Calculated properties

La12Ru6In (Im-3)
functional: r²SCAN
electrons outside the atoms per formula unit: 0.52

Heusler Co₂SnTi (Fm-3m, No. 225)
functional: r²SCAN
remark: without LO-TO splitting
highest zone-center phonon: 232 cm-1